DFT results

Task: estimate the r²SCAN result for rhombohedral MgSc2HfO6 (R3, rhombohedral).
Answer: electron mass (in the ab plane) 2.9 m_e and electron mass (along c) 9.7 m_e

Task: estimate the r²SCAN+rVV10 result for monoclinic Cu2HfS3 (P21/m, monoclinic).
Answer: electron mass (along b) 0.34 m_e, electron mass (at 7° from c) 1.1 m_e and electron mass (at 7° from the normal to the bc plane) 6.7 m_e

Task: estimate the r²SCAN+rVV10 result for monoclinic C6H4BrNO2Pb (C2/c, monoclinic).
Answer: electron mass (at 3° from [10−1]) 4.7 m_e, electron mass (at 20° from [101]) 20 m_e and electron mass (along b) 45 m_e

Q: What does r²SCAN+rVV10 give for monoclinic Ag2CdSiTeSe3 (Cm, monoclinic)?
A: The electron mass (along b) is 0.12 m_e, the electron mass (at 5° from a) is 0.13 m_e and the electron mass (at 5° from the normal to the ab plane) is 0.14 m_e.